| compound | space group | theory | result |
|---|---|---|---|
| AlInTl2Se4 | I-42m, #121 | r2SCAN+rVV10 | unit cell volume 430.7 Å³; number of formula units Z 2 |
| Bi2Sc3Te | C2/m, #12 | r2SCAN+rVV10 | cell volume (24 atoms) 631.2 Å³; volume per atom 26.30 Å³ |
| MoTiHf2Si4 | Pmmm, #47 | PBE | unit-cell volume (8 atoms) 128.4 Å³; volume per atom 16.05 Å³ |
| CoCuAl3 | P3m1 | r2SCAN | volume of the conventional unit cell (5 atoms) 69.30 Å³ |
| face-centered cubic Rh | - | PBE | unit cell volume 56.19 Å³; number of atoms in the cell 4 |
| rock-salt MgSe | - | LDA | unit-cell volume (8 atoms) 156.8 Å³ |
| Mg5Cs6As4S2 | Ibam, #72 | HSE06+D3 | volume of the conventional unit cell (Z = 4) 2031 Å³ |
| MnLiF4 | P21/c, #14 | r2SCAN+rVV10 | unit cell volume (12 atoms) 128.3 Å³ |